Task: estimate the DFT (r2SCAN) result for CaLaAl in C2/m, No. 12.
Answer: energy above hull 69 meV/atom, cohesive energy 3.46 eV/atom, states at Fermi level 0.45 per eV per atom, unenhanced Sommerfeld coefficient 3.18 mJ/(mol K²) and density 3.69 g/cm³

Task: estimate the DFT (r2SCAN) result for Zr₂Co₅GaB₂ in P4/mbm, No. 127.
Answer: energy above hull 33 meV/atom, cohesive energy 5.48 eV/atom, states at Fermi level 0.36 per eV per atom, unenhanced Sommerfeld coefficient 8.5 mJ/(mol K²) and density 8.22 g/cm³

Q: What does DFT (r2SCAN) give for amorphous Ni₅₀B₃₄W₁₀Ta₆ (remark: a learned potential made the glass)?
A: The vibrational entropy at 300 K is 2.86 k_B per atom and the zero-point energy is 56.2 meV/atom.

Task: estimate the PBEsol+DMFT result for Ba₂Rh₂Zn in R3̄m, No. 166 (biaxially strained by -1.6% in the (0001) plane).
Answer: electronic heat capacity coefficient γ 9.990 mJ/(mol K²)